r2SCAN+U predicts that AgZnNiF6 [C2/c] has a mean spins with what they induce (Ag) of 1 μB and a mean spins with what they induce (Ni) of 2 μB.

r2SCAN meta-GGA predicts that the (231) surface of Ba2AlGe2 [Immm] has a work function of 2.69 eV.

r2SCAN+rVV10 gives La5AsS5 [C2/m] an elastic constant (C44) of 20.1 GPa, an elastic constant (C55) of 47.2 GPa, an elastic constant (C66) of 22.2 GPa, an elastic constant (C15) of -15.7 GPa, an elastic constant (C25) of 1.7 GPa and an elastic constant (C35) of 20.9 GPa.

r2SCAN meta-GGA gives Mg16CoAl12 [Cm] an electrons per atom (filled shells, Co 3d) of 8.2, a band centre from the Fermi level (filled shells, Co 3d) of -1.46 eV, an electrons per atom (filled shells, Al 3p) of 3.0 and a band centre from the Fermi level (filled shells, Al 3p) of -3.25 eV.

r2SCAN meta-GGA predicts that ScTi2AlC [P4/mmm] has a states at the Fermi level per eV per atom of its element (Sc 3d) of 0.49, a states at the Fermi level per eV per atom of its element (Ti 3d) of 1.03, a states at the Fermi level per eV per atom of its element (Al 3p) of 0.015 and a states at the Fermi level per eV per atom of its element (C 2p) of 0.045.

r2SCAN+rVV10 predicts that ordered CrSI0.5Br0.5 [Pmm2] has a mean phonon frequency (Cr) of 231 cm-1, a mean phonon frequency (S) of 277 cm-1, a mean phonon frequency (I) of 91 cm-1 and a mean phonon frequency (Br) of 116 cm-1.

r2SCAN+U gives scheelite-type PbMoO4 a density of 6.79 g/cm³ and an energy above competing phases of -85 meV/atom. As measured, it has a density of 6.95 g/cm³ (tetragonal 4/m, single crystal).

r2SCAN+rVV10 gives trigonal lanthanum oxysulfide (0001)/tin selenide (100) (Pnma) a work of separation of 0.482 J/m², a shortest distance across of 2.25 Å and an interface dipole of -0.765 eV.

PBEsol+SOC predicts that CaRu2P2 [I4/mmm] (keeping the CaCo2P2 lattice) has a density of states within about 0.2 eV of the Fermi level of 0.360 states/eV per atom.

r2SCAN meta-GGA gives Sc3IrC4 [Immm] a calculated band gap of 0.00 eV.

r2SCAN+rVV10 predicts that KSr2LaTe4 [P2/m] has a mean Bader charge (K) of 0.77 e, a mean Bader charge (Sr) of 1.48 e, a mean Bader charge (La) of 1.78 e and a mean Bader charge (Te) of -1.38 e.

HSE06 hybrid DFT gives Y on Al's site next to a vacancy of Al in wurtzite AlN [P63mc] (remark: Y_Al–v_Al can rearrange into a lower defect; v_Al can rearrange into a lower defect) a binding energy (positive if they attract) (Fermi level at mid-gap) of 0.65 eV, a binding energy (positive if they attract) (Fermi level at the conduction band's bottom) of 0.66 eV and a binding energy (positive if they attract) (between neutral defects) of 0.19 eV.

DFT (PBEsol) predicts that Ru3CoAgAl5 [Cm] has a density of states within about 0.4 eV of the Fermi level of 0.531 states/eV per atom, a spin polarisation near the Fermi level of -31.92 % and a largest spin moment on one atom of 1.775 μB.

r2SCAN meta-GGA gives TlHgRhF6 [P312] a mean electron mass of 2.10 electron masses.

r2SCAN+rVV10 shifted to the HSE06 gap predicts that In2TeSe2 [C2/m] has a calculated onset above band gap of 0.27 eV, an onset of direct absorption at 10 per μm of 1.87 eV, a direct absorption at 589 nm of 14 per μm and an efficiency of an ideal solar cell 0.5 μm thick by direct absorption of 22.9 %.

r2SCAN meta-GGA predicts that K2Zn3RhF12 [C2/m] has an electrons per atom (filled shells, K 3p) of 6.0, a band centre from the Fermi level (filled shells, K 3p) of -11.98 eV, an electrons per atom (filled shells, Zn 3d) of 9.9, a band centre from the Fermi level (filled shells, Zn 3d) of -3.63 eV, an electrons per atom (filled shells, Rh 4d) of 6.7 and a band centre from the Fermi level (filled shells, Rh 4d) of -3.54 eV.

HSE06 hybrid DFT gives AlGe3N5 [C2/m] a calculated least direct gap of 2.63 eV and a density of 4.87 g/cm³.

r2SCAN+rVV10 gives C20H24N6NiO4 [P-1] an elastic constant (C45) of 0.4 GPa, an elastic constant (C46) of -2.6 GPa and an elastic constant (C56) of 3.1 GPa.

r2SCAN meta-GGA gives BiO2 [C2/c] an energy above hull of 0.0 meV/atom, a cohesive energy of 3.75 eV/atom, a density of 9.34 g/cm³ and a formation energy with spin-orbit coupling of -0.942 eV/atom.

r2SCAN+U predicts that NaTiF4 [Pbcn] (for T = 300 K) has a median free path (heat carriers) of 6.7 nm, a median speed (heat carriers) of 2.7 km/s and a median lifetime (heat carriers) of 2.9 ps.

r2SCAN meta-GGA gives CuAuZn3 [Cmcm] a mean Bader basin volume (Cu) of 12.4 Å³, a mean Bader basin volume (Au) of 19.9 Å³ and a mean Bader basin volume (Zn) of 12.7 Å³.

r2SCAN meta-GGA predicts that a (001)-oriented LiPoO2Br surface [P21/m] (film thickness 14.4 Å) has a surface electron affinity of 3.91 eV.

r2SCAN meta-GGA gives a random alloy of Ga1.833Gd0.167O3 [C2/m] an energy of formation of -2.18 eV per atom.

r2SCAN meta-GGA predicts that a (10-11)-oriented Ba3O2S surface [P-3m1] (half a layer of S termination above Ba, from the bulk band edges) has a surface electron affinity of 2.05 eV.